Computed values

At the r²SCAN with HSE06 band edges level, Rb vacancy in RbZr2(PO4)3 (R-3c) (remark: further charges may be stable) shows an unpaired electron number in the q = 0 state of 1 and an unpaired electron number in the q = -1 state of 0.00. At the r²SCAN+rVV10 with HSE06 band edges level, a vacancy on the lanthanum sublattice in La3Cu3Bi4 (No. 220) shows an unpaired electron number in the q = 0 state of 1, an unpaired electron number in the q = -1 state of 0.00, an unpaired electron number in the q = -2 state of 1 and an unpaired electron number in the q = -3 state of 0.00. According to r²SCAN with HSE06 band edges, a chromium-on-aluminum substitution in Al2GeO4F2 (No. 62) (remark: further charges may be stable) has an unpaired electron number in the q = +2 state of 1, an unpaired electron number in the q = +1 state of 2, an unpaired electron number in the q = 0 state of 3 and an unpaired electron number in the q = -1 state of 4. At the r²SCAN with HSE06 band edges level, a bromine-on-sulfur substitution in arsenopyrite-type FeSbS shows an unpaired electron number in the q = +1 state of 0.00, an unpaired electron number in the q = 0 state of 1 and an unpaired electron number in the q = -1 state of 0.00. At the r²SCAN+rVV10 with HSE06 band edges level, Li on Zn's site in MgZnSe2 (Pmc21) (remark: further charges may be stable) shows an unpaired electron number in the q = 0 state of 1 and an unpaired electron number in the q = -1 state of 0.00. According to r²SCAN with HSE06 band edges, Cr on Sn's site in CaSnO3 (R-3) has an unpaired electron number in the q = +2 state of 0.00, an unpaired electron number in the q = +1 state of 1, an unpaired electron number in the q = 0 state of 2 and an unpaired electron number in the q = -1 state of 3. According to r²SCAN with HSE06 band edges, an oxygen interstitial in monoclinic HfO2 (No. 14) has an unpaired electron number in the q = +2 state of 0.00, an unpaired electron number in the q = +1 state of 1, an unpaired electron number in the q = 0 state of 0.00 and an unpaired electron number in the q = -2 state of 0.00. According to r²SCAN with HSE06 band edges, a vacancy on the nitrogen sublattice in Ca2NF (No. 227) has an unpaired electron number in the q = +3 state of 0.00, an unpaired electron number in the q = +2 state of 1 and an unpaired electron number in the q = +1 state of 0.00. At the r²SCAN with HSE06 band edges level, a vacancy on the hydrogen sublattice in Cs3ZnH5 (No. 140) (site 4c at 0 0 0) (remark: further charges may be stable) shows an unpaired electron number in the q = +1 state of 0.00 and an unpaired electron number in the q = 0 state of 1. At the r²SCAN with HSE06 band edges level, Al on Ti's site in In2TiO5 (Pnma) (remark: further charges may be stable) shows an unpaired electron number in the q = +2 state of 1, an unpaired electron number in the q = 0 state of 1 and an unpaired electron number in the q = -1 state of 0.00. According to r²SCAN with HSE06 band edges, a lanthanum interstitial in H-type La2Si2O7 (No. 2) (remark: further charges may be stable) has an unpaired electron number in the q = +3 state of 0.00, an unpaired electron number in the q = +2 state of 1 and an unpaired electron number in the q = 0 state of 1. At the r²SCAN+rVV10 with HSE06 band edges level, a nitrogen-on-sulfur substitution in AgScP2S6 (No. 163) (remark: further charges may be stable) shows an unpaired electron number in the q = 0 state of 1 and an unpaired electron number in the q = -1 state of 0.00. At the r²SCAN with HSE06 band edges level, a tungsten-on-tantalum substitution in SrTaF7 (No. 11) (remark: Its formation energy is below zero at every Fermi level, so either the crystal takes up this defect in bulk, or a competing phase that would limit it isn't listed) shows an unpaired electron number in the q = +1 state of 0.00, an unpaired electron number in the q = 0 state of 1 and an unpaired electron number in the q = -1 state of 2. According to r²SCAN with HSE06 band edges, hydrogen at an interstitial site in Ag2Ti4O9 (No. 12) has an unpaired electron number in the q = +1 state of 0.00, an unpaired electron number in the q = 0 state of 1 and an unpaired electron number in the q = -1 state of 0.00. According to r²SCAN with HSE06 band edges, a lithium antisite on the niobium site in Li4TaNb3O12 (No. 146) (site 3a at 0 0 0.11) (remark: further charges may be stable) has an unpaired electron number in the q = +1 state of 1, an unpaired electron number in the q = 0 state of 0.00 and an unpaired electron number in the q = -4 state of 0.00. According to r²SCAN with HSE06 band edges, a molybdenum-on-barium substitution in tetragonal perovskite BaTiO3 (remark: further charges may be stable; By its imaginary polar vibration the perfect crystal would distort at 0 K, and these numbers are for the undistorted form) has an unpaired electron number in the q = +4 state of 0.00, an unpaired electron number in the q = +3 state of 1 and an unpaired electron number in the q = +2 state of 2. According to r²SCAN+rVV10 with HSE06 band edges, V on Cd's site in Cd2TeSe (P-4m2) (remark: further charges may be stable) has an unpaired electron number in the q = +1 state of 2 and an unpaired electron number in the q = 0 state of 3. According to r²SCAN+rVV10 with HSE06 band edges, F vacancy in Ca2BiF (P21/c) has an unpaired electron number in the q = +1 state of 0.00 and an unpaired electron number in the q = 0 state of 1. At the r²SCAN with HSE06 band edges level, a nitrogen-on-tin substitution in Ba2Sn (No. 62) shows an unpaired electron number in the q = +1 state of 0.00 and an unpaired electron number in the q = 0 state of 1. At the r²SCAN with HSE06 band edges level, a vacancy on the zinc sublattice in ZnO (No. 186) (site 2b at 1/3 2/3 0.83) (remark: further charges may be stable) shows an unpaired electron number in the q = +2 state of 0.00, an unpaired electron number in the q = -1 state of 1 and an unpaired electron number in the q = -2 state of 0.00. At the r²SCAN with HSE06 band edges level, a phosphorus antisite on the aluminum site in GaAl3P4 (No. 215) shows an unpaired electron number in the q = +2 state of 0.00, an unpaired electron number in the q = +1 state of 1, an unpaired electron number in the q = 0 state of 0.00 and an unpaired electron number in the q = -1 state of 1. According to r²SCAN with HSE06 band edges, an arsenic-on-niobium substitution in trigonal LiNbO3 has an unpaired electron number in the q = +4 state of 0.00, an unpaired electron number in the q = +1 state of 1, an unpaired electron number in the q = 0 state of 0.00 and an unpaired electron number in the q = -2 state of 0.00. According to r²SCAN+rVV10 with HSE06 band edges, S on In's site in SrIn2S4 (Fddd) (site 32h at 0.09 0 0.95) has an unpaired electron number in the q = +3 state of 0.00, an unpaired electron number in the q = +2 state of 1, an unpaired electron number in the q = +1 state of 0.00, an unpaired electron number in the q = 0 state of 1 and an unpaired electron number in the q = -1 state of 0.00. According to r²SCAN+rVV10 with HSE06 band edges, hydrogen at an interstitial site in GeS (No. 11) (remark: The perfect crystal gains by a distortion that a defect or a carrier set off in another calculation, so it is probably unstable at 0 K, and these numbers are for the undistorted form) has an unpaired electron number in the q = +1 state of 0.00 and an unpaired electron number in the q = 0 state of 1. According to r²SCAN with HSE06 band edges, Sr on Si's site in diamond cubic Si (Fd-3m) has an unpaired electron number in the q = +1 state of 1, an unpaired electron number in the q = 0 state of 0.00 and an unpaired electron number in the q = -1 state of 1. At the r²SCAN with HSE06 band edges level, an oxygen interstitial in BaBi2B4O10 (No. 14) shows an unpaired electron number in the q = +2 state of 0.00, an unpaired electron number in the q = +1 state of 1, an unpaired electron number in the q = 0 state of 0.00 and an unpaired electron number in the q = -2 state of 0.00. At the r²SCAN with HSE06 band edges level, a cobalt-on-zinc substitution in AgZnPS4 (No. 33) (remark: further charges may be stable) shows an unpaired electron number in the q = +1 state of 4, an unpaired electron number in the q = 0 state of 3 and an unpaired electron number in the q = -1 state of 2. According to r²SCAN with HSE06 band edges, a sulfur antisite on the boron site in Cu2B2SeS3 (No. 5) (remark: further charges may be stable) has an unpaired electron number in the q = 0 state of 1, an unpaired electron number in the q = -2 state of 1 and an unpaired electron number in the q = -3 state of 0.00. According to r²SCAN with HSE06 band edges, Cl on O's site in tetragonal BaO2 (I4/mmm) has an unpaired electron number in the q = +1 state of 0.00, an unpaired electron number in the q = 0 state of 1 and an unpaired electron number in the q = -1 state of 0.00. At the r²SCAN with HSE06 band edges level, interstitial O in Au2O3 (Fdd2) shows an unpaired electron number in the q = +1 state of 1 and an unpaired electron number in the q = 0 state of 0.00. According to r²SCAN with HSE06 band edges, a germanium antisite on the gallium site in Na2Ga2GeO6 (No. 12) (remark: further charges may be stable) has an unpaired electron number in the q = +1 state of 0.00 and an unpaired electron number in the q = 0 state of 1. According to r²SCAN with HSE06 band edges, an aluminum-on-magnesium substitution in Mg2GeO4 (No. 74) (site 4c at 0.25 0.25 0.25) (remark: further charges may be stable) has an unpaired electron number in the q = +1 state of 0.00 and an unpaired electron number in the q = 0 state of 1.